{"compound": "BaAl(BO₃)F₂ (barium aluminum borate difluoride)", "space_group": "No. 190", "system": "Be substituting for B (Be_B)", "method": "r2SCAN with HSE06 band edges", "remark": "further charges may be stable", "acceptor level (1−/0) above Ev [eV]": 1.63, "acceptor level (1−/0) below Ec [eV]": 6.67}
{"compound": "Sc₃Cu₄Ge₄ (0 1 1)", "space_group": "No. 71", "method": "r²SCAN", "work function [eV]": 4.17}
{"compound": "Sc6Rh5Ge", "space_group": "Immm", "system": "(001) surface, 20.5 Å film", "method": "r²SCAN", "average distance from each atom to its closest neighbor [Å]": 2.740, "extent of the slab's atomic coordinates along the surface normal [Å]": 18.61, "shortest interatomic distance [Å]": 2.614}
{"compound": "SrAl₄S₇", "space_group": "No. 31", "method": "r²SCAN", "formation energy [eV per atom]": -1.47}
{"compound": "MgGaAlSe₄", "space_group": "No. 82", "method": "r2SCAN+rVV10", "incompressibility [GPa]": 40}
{"compound": "Ca₄AsSeSCl", "space_group": "No. 119", "system": "-0.5% [100] uniaxial strain", "method": "r²SCAN", "remark": "without LO-TO splitting", "highest Γ-point phonon frequency [cm^-1]": 228}
{"compound": "Zr4AsP3", "space_group": "R-3m", "method": "r²SCAN", "theoretical energy gap [eV]": 0.00}
{"compound": "AgInP₂Se₆", "space_group": "No. 163", "system": "Cl substituting for Se (Cl_Se), in the growth regime where the defect forms most readily", "method": "r2SCAN+rVV10 with HSE06 band edges", "formation energy with the Fermi level at midgap [eV]": 0.96}
{"compound": "La₃ZnN", "space_group": "No. 127", "method": "r2SCAN+rVV10", "imaginary dielectric function ε2 (interband only) at 0.5 eV": 43, "imaginary dielectric function ε2 (interband only) at 0.75 eV": 37, "imaginary dielectric function ε2 (interband only) at 1 eV": 27, "imaginary dielectric function ε2 (interband only) at 1.25 eV": 23, "imaginary dielectric function ε2 (interband only) at 1.5 eV": 20, "imaginary dielectric function ε2 (interband only) at 2 eV": 16}
{"compound": "Mg₂Co₂Si", "space_group": "No. 127", "method": "r2SCAN + SOC", "orbital moment per Co atom (M ∥ a) [μB]": 0.048}
{"compound": "RbCrGe₂Cl₈", "space_group": "No. 147", "method": "r2SCAN+U+rVV10", "effective density of states in the valence band at room temperature [cm^-3]": 1.8e+20, "energy separation to the next valence band of the same spin [eV]": 0.17, "energy separation between the spin-up and spin-down valence-band maxima [eV]": 0.14}
{"compound": "SrMg₃GeN₄", "space_group": "No. 88", "method": "r²SCAN", "Ge quadrupolar coupling magnitude [MHz]": 20.6, "maximum germanium nuclear quadrupole resonance (NQR) frequency [MHz]": 3.40}